Computed values

According to r²SCAN+rVV10 with HSE06 band edges, F at the O position in C6H7NO2S (benzenesulfonamide) (space group Pc) (2a site (0.65, 0.28, 0.61), in equilibrium with the host's decomposition products) has a formation energy with Fermi level at valence band top (charge +1) of 0.30 eV, a formation energy with Fermi level at valence band top (charge 0) of 2.66 eV and a formation energy with Fermi level at valence band top (charge -1) of 4.35 eV.
According to r²SCAN+rVV10, In3BiTe (space group P21/m) has a states at the Fermi level per eV per atom of its element (In 5s) of 0.012, a states at the Fermi level per eV per atom of its element (In 5p) of 0.008, a states at the Fermi level per eV per atom of its element (Bi 6s) of 0.003, a states at the Fermi level per eV per atom of its element (Bi 6p) of 0.037, a states at the Fermi level per eV per atom of its element (Te 5s) of 0.001 and a states at the Fermi level per eV per atom of its element (Te 5p) of 0.017.
According to r²SCAN+U, BaSrPbMn2Al9O20 (space group P1) has a quadrupole coupling size (Sr) of 38.5 MHz, a highest NQR line (Sr) of 6.40 MHz, a field gradient Vzz (Pb) of -25.1 ×10²¹ V/m² and a field gradient's asymmetry (Pb) of 0.17.
According to r2SCAN, Sn3InGe11C3 (space group P1) (two solute atoms far from each other) has a density of states within about 0.4 eV of the Fermi level of 0.124 states/eV per atom.
At the MACE-MPA-0 (machine-learned potential) level, a neutral Si-site vacancy (site 2 of 2) in LaThPt4Si4 (space group C2/m) (30-atom supercell, referenced to the pure elements) shows a defect formation energy of 1.9 eV.
At the r2SCAN level, Sc5Au2 (space group Ibam) shows an energy of formation of -0.5 eV per atom.
At the r²SCAN+rVV10 level, non-crystalline Si33.7La4.1Al2.8O22.6N36.8 (remark: a learned potential made the glass) shows a harmonic heat capacity (500 K) of 0.801 J/(g K) and a harmonic heat capacity (600 K) of 0.854 J/(g K).
According to PBEsol, Co2VSi3 (space group P-4m2) has an energy of formation of -0.6 eV per atom.
At the r2SCAN level, La4Rh3 (space group I-43d) shows a highest phonon frequency of 142 cm-1, a mean phonon frequency of 79 cm-1, a Debye temperature of the mean phonon frequency of 152 K, a widest phonon gap of 0 cm-1, a zero point energy of 14.7 meV/atom and an isochoric specific heat at 298 K of 0.199 J/(g K).
According to r²SCAN with HSE06 band edges, N at the O position in BaMo4O8(PO4)2 (space group I-42m) (Wyckoff 8i, at 0.13 0.13 0.59 in direct coordinates) has a zero phonon line (electron capture at charge 0) of 1.23 eV, a relaxation energy (electron capture at charge 0) of 0.70 eV, a mean phonon energy (electron capture at charge 0) of 74 meV, a lower bound on the Huang Rhys factor (electron capture at charge 0) of 9.4 and a classical barrier to nonradiative capture (electron capture at charge 0) of 0.10 eV.
According to r²SCAN with HSE06 band edges, a La self-interstitial in perovskite lanthanum yttrium oxide (growth conditions giving the lowest defect formation energy) has a formation energy with Fermi level at valence band top (charge 0) of 5.99 eV, a formation energy with Fermi level at valence band top (charge -1) of 10.60 eV, a formation energy with Fermi level at valence band top (charge -2) of 16.06 eV and a formation energy with Fermi level at valence band top (charge -3) of 20.86 eV.
At the r2SCAN level, Ba2HoReO6 (space group Fm-3m) shows a volume of 15 Å³ per atom.
At the HSE06 level, RaYCuFeO5 (space group P4mm) shows a sizes of the largest moments within atomic spheres (Fe) of 3.76 μB, a sizes of the largest moments within atomic spheres (Cu) of 0.67 μB and a sizes of the largest moments within atomic spheres (O) of 0.23 μB.
At the r2SCAN level, MgZr2Co2 (space group P4/mbm) shows an electrons per atom (filled shells, Zr 4d) of 3.3, a band centre from the Fermi level (filled shells, Zr 4d) of -2.03 eV, an electrons per atom (filled shells, Co 3d) of 7.9 and a band centre from the Fermi level (filled shells, Co 3d) of -1.88 eV.
According to HSE06 + spin-orbit coupling, negative charge carriers (e⁻) in Pt3Bi2Se2 (space group I213) has a highest power factor over relaxation time (300 K) of 0.69 ×10¹⁰ W/(m K² s), a highest power factor over relaxation time (600 K) of 1.6 ×10¹⁰ W/(m K² s) and a highest power factor over relaxation time (900 K) of 1.9 ×10¹⁰ W/(m K² s).
According to r2SCAN, the (110) face of ScTiNi2 (space group P4/mmm) (slab thickness = 4.3 Å) has a surface energy of 1.5 J/m².
At the r2SCAN level, MgP6N12H4 (space group Cmce) shows an electron density of states mass of 0.67 m_e, an effective density of conduction states at 300 K of 1.4e+19 per cm³, a distance to the next conduction band of 0.13 eV, a hole mass of 2.2 m_e, a hole density of states mass of 3.9 m_e and an effective density of valence states at 300 K of 2e+20 per cm³.
At the HSE06 level, MgCdHgSe3 (space group Imm2) shows a calculated smallest direct gap of 1.461 eV.
According to r2SCAN, the (101) face of La3SbO7 (space group Cmcm) (remark: may be polar) has a surface energy of 1.3 J/m².
At the r²SCAN+rVV10 level, CrN (100) [Fm-3m] covered by Y3Ge5 (011) [Fdd2] shows a shortest distance across of 1.96 Å and an interface dipole of 0.69 eV.
According to r2SCAN, Ba2MgAg6In (space group C2/m) has an energy of formation of -0.2 eV per atom.
According to r2SCAN, BaZr4(PO4)6 (space group R-3) has a rms displacement along one axis at 298 K (Ba) of 0.179 Å, a rms displacement along one axis at 298 K (Zr) of 0.070 Å, a rms displacement along one axis at 298 K (P) of 0.075 Å and a rms displacement along one axis at 298 K (O) of 0.114 Å.
At the HSE06 + spin-orbit coupling level, Rb5InPb8 (space group R-3m) shows a undoped Seebeck coefficient with scattering by density of states (300 K) of -527 μV/K, a undoped Seebeck coefficient with scattering by density of states (600 K) of -174 μV/K and a undoped Seebeck coefficient with scattering by density of states (900 K) of -57 μV/K.
At the r2SCAN level, BaMgAu2Sn (space group I-4m2) shows a states at the Fermi level of 0.43 per eV per atom.
According to r²SCAN+U, LiCo2P3O10 (space group P21/m) has a shear modulus of 54.4 GPa, a Young's modulus of 141 GPa, a Poisson ratio of 0.29, a density of 3.61 g/cm³, a hydrostatic bulk modulus of 112 GPa and a universal anisotropy index of 0.66.
According to HSE06, a Ga antisite on the Mg site in AgMgGaSe3 (space group Cm) has a transition level above valence band (+1/0) of 1.27 eV and a transition level below conduction band (+1/0) of 0.03 eV.
According to r²SCAN+U, CaLaFeTaO6 (space group Pc) has a shear modulus of 60.2 GPa, a Young's modulus of 160 GPa, a Poisson ratio of 0.33, a density of 6.75 g/cm³, a hydrostatic bulk modulus of 156 GPa and a universal anisotropy index of 0.26.
According to r²SCAN+rVV10, C10H12CuN8O (space group P-1) has a nearest neighbours (O–H) of 0.98 Å, a nearest neighbours (C–H) of 1.08 Å, a nearest neighbours (N–N) of 1.15 Å, a nearest neighbours (C–N) of 1.34 Å and a nearest neighbours (Cu–N) of 1.99 Å.
At the HSE06 level, RbZnSb (space group P-6m2) shows a calculated band gap of 1.2 eV.
According to AM05, ordered Cd0.25Mg0.75O (space group P-4m2) (remark: without LO-TO splitting) has a top optical phonon of 614 cm⁻¹.
At the PET-OMat-S (machine-learned potential) level, NaRhTe2 (space group R-3m) shows a lowest optical phonon at the zone centre (negative if imaginary) of 77.16 cm⁻¹, a mean lattice thermal conductivity at 300 K of 1.775 W/(m K), a lattice thermal conductivity across the c axis at 300 K of 2.393 W/(m K), a lattice thermal conductivity along the c axis at 300 K of 0.540 W/(m K) and a mean lattice thermal conductivity at 300 K with a single isotope of each element of 1.784 W/(m K).
At the r²SCAN+U shifted to the HSE06 gap level, SrFe(TeO3)2 (space group C2/c) shows a refractive index at long wavelengths of 1.90, an electronic permittivity of 3.60, a refractive index at 589 nm of 1.96, a birefringence at long wavelengths of 0.112, a birefringence at 589 nm of 0.128 and an onset of direct absorption at 1 per μm of 2.80 eV.